Simulation summary

r2SCANh run on BeB2O4 (space group I-4) finished: volume of the unit cell = 96.04 Å³, number of formula units Z = 2
CAM-B3LYP run on Ca2SiTe2Se2 (space group Cmmm) finished: unit cell volume (14 atoms) = 445.9 Å³
PBE+D3(BJ) run on PtTeSe (space group P3m1) finished: volume of the conventional unit cell = 65.09 Å³, number of atoms in the cell = 3
r2SCAN run on ilmenite-type CuVO3 (space group R-3) finished: volume of the conventional unit cell (hexagonal axes) = 295.8 Å³, number of atoms in the cell = 30
PET-OMat-S (machine-learned potential) run on Li2PbGeS4 (space group I-42m) finished: conventional cell volume = 341.8 Å³, number of atoms in the cell = 16
r2SCAN run on Ag7Au (space group C2/m) finished: unit cell volume = 277.0 Å³, number of atoms in the cell = 16
r2SCAN run on V20B6C3 (space group Amm2) finished: volume of the unit cell (Z = 2) = 622.3 Å³, volume per atom = 10.73 Å³
r2SCAN run on Y3MnAu5 (space group R-3) finished: volume of the unit cell (hexagonal axes) = 1139 Å³, number of formula units Z = 6, volume per atom = 21.10 Å³
PBEsol run on Sr2GeSe3 (space group P-3m1) finished: unit-cell volume (6 atoms) = 163.1 Å³
PET-OMAD-S (machine-learned potential) run on Ga2AlSb3 (space group Imm2) finished: cell volume (12 atoms) = 344.6 Å³
r2SCAN run on Na2NiTiO4 (space group P2/m) finished: cell volume V = 82.96 Å³, number of atoms in the cell = 8
PBEsol run on ZrTiO4 (space group P21) finished: cell volume V (12 atoms) = 126.6 Å³
PBE run on AlB2-type hafnium diboride (space group P6/mmm) finished: unit-cell volume (Z = 1) = 29.92 Å³
PBE run on CaPI (space group Fmmm) finished: cell volume V (24 atoms) = 749.5 Å³
r2SCANh run on ZrPdSn (space group P63/mmc) finished: unit cell volume (Z = 2) = 115.1 Å³
MACE-MPA-0 (machine-learned potential) run on dichromium nitride (space group P42/mnm) finished: unit-cell volume (6 atoms) = 57.67 Å³
PBEsol run on cubic cesium lead fluoride (space group Pm-3m) finished: cell volume V = 111.2 Å³, number of formula units Z = 1
r2SCAN run on ScPd4As2 (space group P42/mnm) finished: unit cell volume = 233.1 Å³, number of formula units Z = 2
HISS run on La2PdPtIn2Ga4 (space group C222) finished: unit cell volume (Z = 2) = 416.7 Å³
PBE+U run on Cs4Mg3CoF12 (space group R-3m) finished: unit cell volume (hexagonal axes) = 988.2 Å³, number of atoms in the cell = 60, volume per atom = 16.47 Å³
r2SCAN run on Rb4ZnFe2GeS8 (space group P2) finished: volume of the conventional unit cell (16 atoms) = 443.4 Å³
HSE06+D3 run on 3R-zirconium dichloride finished: unit cell volume (hexagonal axes, Z = 3) = 183.2 Å³
HSE06 run on rubidium hexafluoroscandate (space group Fm-3m) finished: volume of the unit cell = 812.3 Å³, number of atoms in the cell = 40
SevenNet-0 (machine-learned potential) run on NaHfZr2O6 (space group Cm) finished: unit-cell volume (20 atoms) = 266.4 Å³, volume per atom = 13.32 Å³